Simulation summary

## BSeV (space group R-3m), lattice fixed to that of NbBSe
PBEsol+DMFT results
Sommerfeld coefficient γ: 3.798 mJ/(mol K²)

## C54-Si2Ti
r²SCAN, harmonic results
upper-to-lower edge frequency ratio of the lowest phonon band gap (r2SCAN, 1 if no gap): 1
zero-point energy (r2SCAN): 52.3 meV atom⁻¹
entropy of lattice vibrations at 298 K at the r2SCAN level: 61.2 J/(mol K)
experiment: standard entropy = 61.1 J/(mol K) (orthorhombic, 298 K)